crystal, space group, case, method, theoretical Eg [eV], lab value
YbV4O8, "P2_1/c, No. 14", -, r²SCAN+U, 0.00, -
WSTe, Imm2, "sheet, 2 layers", HISS, 1.60, -
CaRhF6, "R-3, No. 148", -, DFT-HSE06, 2.23, -
RbKFe2S4, "C2, No. 5", -, DFT-HSE06, 2.45, -
Cu2ScF8, "C2/m, No. 12", -, DFT-HSE06, 0.00, -
SrRuIrSi2(100), "I-4m2, No. 119", 6.2 Å thick film, DFT-PBEsol, 0.00, -
CsNpF5, "C2/c, No. 15", -, DFT-HSE06, 4.11, -
Mg8IrZn2, "Imm2, No. 44", -, DFT-r2SCAN, 0.00, -
Sb4S4I3Cl, "Cm, No. 8", -, GW (G0W0 from r²SCAN), 1.66, -
BiTeSe3, "P2_1/m, No. 11", under 6 GPa pressure, WC, 0.00, -
Sr2AgRhO5, "Cmcm, No. 63", -, DFT-HSE06, 0.00, -
Ca2Si, "Fm-3m, No. 225", "+4.5% [001] uniaxial strain, lateral dimensions fixed", DFT-HSE06, 0.94, "unstrained Ca2Si (Pnma): band gap 0.9 eV (298 K, from conductivity slope or optical absorption edge, not stated which)"
K2TlIn3Br6, C2, -, DFT-r2SCAN, 2.48, -
Lu4B3C4, P-1, -, DFT-r2SCAN, 0.00, -
RbMgSbBr6, "P312, No. 149", -, DFT-HSE06, 3.82, -
Rb2Pb2S3, "C2/c, No. 15", -, r²SCAN+rVV10, 1.91, -